1. Fr2GeH6 in Fm-3m: G0W0 with the Bethe-Salpeter equation (from r2SCAN) lowest zero-momentum exciton energy E_X (G0W0/BSE) 3.26 eV, calculated exciton binding energy included in the optical gap 0.55 eV
2. I6K3Lu in R-3: r2SCAN+rVV10 density ρ 3.88 g cm⁻³, E_hull (compound itself excluded from the hull) 26 meV per atom, E_coh 3.21 eV atom⁻¹
3. Be7Co2Si2 in P3m1: PBE density ρ 4.04 g cm⁻³, E_hull (compound itself excluded from the hull) 9 meV per atom, E_coh 4.34 eV atom⁻¹, DOS at the Fermi level 0.08 per eV per atom
4. zinc-blende BeS in F-43m, at 3 GPa: GW (G0W0@PBE) calculated minimum direct energy gap 7.264 eV
5. (110) InMgRuZr surface in P4mm, slab thickness = 6.9 Å: PET-OMat-S (machine-learned potential) surface energy σ 1.28 J m⁻²
6. antiperovskite CNi3Zn: PBE N(E) within ~0.2 eV of E_F 0.818 states/eV per atom
7. high-temperature barium metagermanate: PBE enthalpy of formation -2.27 eV atom⁻¹
8. BC2CrV2 in Cmcm: PBE cell volume per atom 8.8 Å3/atom
9. Bi3ClS2Se2 in C2/m: r2SCAN's bands fitted to HSE06's (with spin-orbit coupling) electronic band gap used (HSE06 hybrid functional, spin-orbit effects included) 0.44 eV
10. F7OSbSe in P-1: r2SCAN+D4 density ρ 3.35 g cm⁻³, E_hull (compound itself excluded from the hull) 88 meV per atom
11. F4FeTl in P4/mmm: r2SCAN density ρ 5.82 g cm⁻³, E_hull (compound itself excluded from the hull) 23 meV per atom, E_coh 4.12 eV atom⁻¹
12. Ge2LiSr2Tl in Pmc2_1: PBE cell volume per atom 26.5 Å3/atom
13. TlAgTe2 in P-4m2: r2SCAN density ρ 6.68 g cm⁻³, E_hull (compound itself excluded from the hull) 35 meV per atom, E_coh 2.53 eV atom⁻¹, DOS at the Fermi level 0.081 per eV per atom
14. AlB3N4 in P-43m, +3.38% shear deformation between [110] and [001]: HSE06 calculated energy gap 4.76 eV
15. BaAl2S4 in I422, temperature: 300: Boltzmann equation in PBEsol directionally averaged lattice thermal conductivity κ_l at 300 K from the phonon BTE with PBEsol force constants 4.11 W/mK, phonon thermal conductivity κ_ph in the direction where it is lowest, from the Boltzmann equation with the PBEsol functional at 300 K 2.03 W/mK, ratio of highest to lowest directional lattice thermal conductivity at 300 K from the Boltzmann transport equation with PBEsol 4.07, average phonon linewidth-to-frequency ratio at 300 K from the Boltzmann transport equation with PBEsol 1.8 %, fraction of lattice thermal conductivity due to wave-like tunneling at 300 K from the Boltzmann transport equation with PBEsol 3 %
16. Pd2AgSn in Fm-3m, pair: Ag Pd: a learned potential, in random cells that it relaxed and DFT didn't MLFF-predicted energy of ordering for MLFF-relaxed structures not relaxed in DFT 75 meV per atom
17. spinel mercury chromium selenide: r2SCAN density ρ 6.49 g cm⁻³, E_hull (compound itself excluded from the hull) -31 meV per atom, E_coh 3.21 eV atom⁻¹
18. CHfW in P3m1: PBEsol frequency of the lowest Γ-point optical mode (negative values denote imaginary frequencies) 118.1 1/cm
19. CuAuGa8 in Cmmm: r2SCAN energy width of the hyperbolic regime 0.00 eV, CIE 1976 a,b chroma 0.00, L* value 91, a* (+ red, − green) 0.00, b* (yellowness/blueness) 0.00, plasma energy (minimum over polarisation directions) 5.63 eV
20. FO4Sb2Tl3 in Cm: vdW-DF-cx density ρ 7.50 g cm⁻³, E_hull (compound itself excluded from the hull) 38 meV per atom
21. LaGaAl in P-6m2: PBEsol density ρ 5.49 g cm⁻³, DOS at the Fermi level 0.56 per eV per atom
22. Na3AgBr4 in Pm-3m: PBE Hill-averaged shear modulus G_H 10.82 GPa, Young's modulus (Voigt–Reuss–Hill average) 28.17 GPa, maximum zone-centre vibrational frequency of the computational cell 144.7 1/cm, alloy formation enthalpy from the Fm-3m parent compounds AgBr and NaBr 0.946 meV per atom, ν (Hill average) 0.302, longitudinal sound speed in the polycrystalline material 3.136 km s⁻¹
23. BN (boron nitride) in Fmm2, ultrathin sheet, 1 layer thick: LDA cleavage energy 0.17 J m⁻²
24. Cs2MgO6Te2 in R-3m: HSE06 calculated direct band gap 5.10 eV